Calculated properties

Compound & Symmetry & lab value & Theory & Remark & Result \\
\hline
InMnCu$_{2}$S$_{4}$ & I$\bar{4}$2m & - & r2SCAN & - & heat capacity C$_{v}$ at 50 K 55.2 J/(mol K); heat capacity C$_{v}$ at 100 K 110.4 J/(mol K); heat capacity C$_{v}$ at 200 K 164.8 J/(mol K); heat capacity C$_{v}$ at 298 K 182.4 J/(mol K); heat capacity C$_{v}$ at 600 K 195.2 J/(mol K); heat capacity C$_{v}$ at 1000 K 197.6 J/(mol K) \\
h-RuZrP & - & - & r2SCAN & - & entropy of lattice vibrations at 50 K 5.7 J/(mol K); entropy of lattice vibrations at 100 K 23.7 J/(mol K); entropy of lattice vibrations at 200 K 58.5 J/(mol K); entropy of lattice vibrations at 298 K 84.3 J/(mol K); entropy of lattice vibrations at 600 K 133.8 J/(mol K); entropy of lattice vibrations at 1000 K 171.3 J/(mol K) \\
InPt$_{4}$Er & F$\bar{4}$3m & - & r2SCAN & 4f levels left out & convex hull distance ΔE$_{hull}$ 102 meV per atom; Fermi-level density of states 0.59 per eV per atom; Sommerfeld parameter γ from the bare DOS at E$_{F}$ 8.28 mJ/(mol K²); density 16.32 g/cm³; DFT+SOC formation energy -0.846 eV/atom \\
CoSc & Pm$\bar{3}$m & band gap 0 eV (CsCl type, a metal, no gap), Sommerfeld coefficient 2.96 mJ/(mol K²) (CsCl type) & r2SCAN+DMFT at 600 K with a fixed double counting, paramagnetic & - & DMFT-calculated electronic gap of the paramagnet 0.0 eV; Sommerfeld coefficient γ per formula unit from DMFT 2.4 mJ/(mol K²) \\
ZrOS & P213 & - & r2SCAN, harmonic & - & first phonon band gap edge ratio from r2SCAN (upper/lower, 1 when there is no gap) 1.34; zero-point energy (ZPE) calculated with r2SCAN 56.2 meV per atom; S$_{vib}$(298 K, r2SCAN) 63.3 J/(mol K) \\
VFe3Al2 & Cmmm & - & r2SCAN & - & convex hull distance ΔE$_{hull}$ 61 meV per atom; cohesive energy (E$_{coh}$) 4.51 eV/atom; Fermi-level density of states 0.62 per eV per atom; Sommerfeld parameter γ from the bare DOS at E$_{F}$ 8.76 mJ/(mol K²); density 6.30 g/cm³ \\
Sn$_{2}$Ir$_{2}$Sc & Pmmn & - & r2SCAN & - & convex hull distance ΔE$_{hull}$ 24 meV per atom; cohesive energy (E$_{coh}$) 5.61 eV/atom; Fermi-level density of states 0.27 per eV per atom; Sommerfeld parameter γ from the bare DOS at E$_{F}$ 3.20 mJ/(mol K²); density 11.47 g/cm³; DFT+SOC formation energy -0.634 eV/atom \\
Rh & R$\bar{3}$m & Rh (fcc, Fm-3m): linear thermal expansion coefficient 8.2 10⁻⁶/K, linear thermal expansion coefficient 8.5 10⁻⁶/K (293 to 373 K), linear thermal expansion coefficient 8.3 10⁻⁶/K (293 to 373 K), Grüneisen parameter 2.2, heat capacity 25.4 J/(mol K) (273 K) & PET-OMAD-S (machine-learned potential) & - & min. optical phonon freq. at Γ (imag. as negative) 131.5 1/cm; linear CTE α$_{avg}$ (300 K) 7.651 ppm/K; basal-plane linear expansion coefficient α$_{⊥}$ at room temperature 5.897 ppm/K; c-axis coefficient of thermal expansion (CTE) at room temperature 11.16 ppm/K; overall Grueneisen parameter (T = 300 K) 2.284; C$_{P}$(T = 300 K) 23.81 J/(mol K) \\
In$_{9}$Ir$_{4}$Y$_{11}$ & Cmmm & - & r2SCAN & - & convex hull distance ΔE$_{hull}$ 0.0 meV per atom; cohesive energy (E$_{coh}$) 4.75 eV/atom; Fermi-level density of states 0.51 per eV per atom; Sommerfeld parameter γ from the bare DOS at E$_{F}$ 29.0 mJ/(mol K²); density 7.90 g/cm³; DFT+SOC formation energy -0.768 eV/atom \\
amorphous Si90B10 oxynitride with 5% N & - & - & r2SCAN+rVV10 & a learned potential made the glass & S$_{vib}$(300 K) 1.62 k_B per atom; zero-point vibrational energy (ZPVE) 108 meV per atom \\
InPtYb & P$\bar{6}$2m & - & r2SCAN & - & convex hull distance ΔE$_{hull}$ 0.0 meV per atom; cohesive energy (E$_{coh}$) 4.40 eV/atom; Fermi-level density of states 0.88 per eV per atom; Sommerfeld parameter γ from the bare DOS at E$_{F}$ 6.21 mJ/(mol K²); density 12.36 g/cm³; DFT+SOC formation energy -1.032 eV/atom \\
spinel Al$_{2}$ZnSe$_{4}$ & - & - & r2SCAN & - & entropy of lattice vibrations at 50 K 18.9 J/(mol K); entropy of lattice vibrations at 100 K 67.9 J/(mol K); entropy of lattice vibrations at 200 K 156.1 J/(mol K); entropy of lattice vibrations at 298 K 218.4 J/(mol K); entropy of lattice vibrations at 600 K 335.3 J/(mol K); entropy of lattice vibrations at 1000 K 423.5 J/(mol K) \\
La$_{3}$PbI$_{3}$ & I4$_{1}$32 & - & r2SCAN+rVV10 & - & convex hull distance ΔE$_{hull}$ 0.0 meV per atom; cohesive energy (E$_{coh}$) 4.25 eV/atom; Fermi-level density of states 0.45 per eV per atom; Sommerfeld parameter γ from the bare DOS at E$_{F}$ 7.49 mJ/(mol K²); density 6.16 g/cm³; DFT+SOC formation energy -1.369 eV/atom \\
MgB$_{2}$O$_{4}$ & C2/c & - & r2SCAN, harmonic & - & first phonon band gap edge ratio from r2SCAN (upper/lower, 1 when there is no gap) 1; zero-point energy (ZPE) calculated with r2SCAN 116.3 meV per atom; S$_{vib}$(298 K, r2SCAN) 63.7 J/(mol K) \\
PdNiLa & Immm & - & r2SCAN & - & convex hull distance ΔE$_{hull}$ 90 meV per atom; cohesive energy (E$_{coh}$) 4.75 eV/atom; Fermi-level density of states 0.68 per eV per atom; Sommerfeld parameter γ from the bare DOS at E$_{F}$ 4.77 mJ/(mol K²); density 8.03 g/cm³ \\
alpha-PbO2-type ZnF$_{2}$ & - & ZnF2 (P42/mnm): heat capacity 65.7 J/(mol K) (298 K) & r2SCAN & - & heat capacity C$_{v}$ at 50 K 11.1 J/(mol K); heat capacity C$_{v}$ at 100 K 31.8 J/(mol K); heat capacity C$_{v}$ at 200 K 55.5 J/(mol K); heat capacity C$_{v}$ at 298 K 64.8 J/(mol K); heat capacity C$_{v}$ at 600 K 72.0 J/(mol K); heat capacity C$_{v}$ at 1000 K 73.8 J/(mol K) \\